First-principles data

crystal; symmetry; functional; result
Ge3La2Rh4Zn; P-4m2; r²SCAN; "volume of the unit cell 185.2 Å³; number of formula units Z 1"
Mg3O6SnZn2; Cm; MACE-MPA-0 (machine-learned potential); volume of the unit cell (24 atoms) 321.6 Å³
Ga3Ge2RhScY2; Amm2; r²SCAN; "volume of the unit cell 337.7 Å³; number of atoms in the cell 18; volume per atom 18.76 Å³"
InNaS2; Pna2_1; r²SCAN; "volume of the unit cell 431.3 Å³; number of atoms in the cell 16"
ordered Hf0.5Ti0.5C; Pmmn; GGA-PBEsol; volume of the unit cell (8 atoms) 88.95 Å³
GaInO4Zn; R3m; PET-OMat-S (machine-learned potential); "volume of the unit cell (hexagonal axes) 255.7 Å³; number of atoms in the cell 21; volume per atom 12.18 Å³"
AlB2; P6/mmm; MACE-MPA-0 (machine-learned potential); "volume of the unit cell 25.19 Å³; number of atoms in the cell 3"
BCa2IN2; R-3m; r²SCAN; volume of the unit cell (hexagonal axes, Z = 3) 364.4 Å³
Cu3TiZn4; P4/mmm; r²SCAN; "volume of the unit cell 106.1 Å³; number of atoms in the cell 8"
W4B; P-4m2; r²SCAN; "volume of the unit cell 1094 Å³; number of formula units Z 16"
AlB2N3; C2/m; r²SCAN+rVV10; "volume of the unit cell (24 atoms) 247.4 Å³; volume per atom 10.31 Å³"
AgAuCrO3; C2/c; PBE+U; "volume of the unit cell (Z = 8) 639.4 Å³; volume per atom 13.32 Å³"